Computed values

Task: estimate the r2SCAN+rVV10 result for orthorhombic Sn2CuLa3 in Pnma.
Answer: conventional cell volume (24 atoms) 718.1 Å³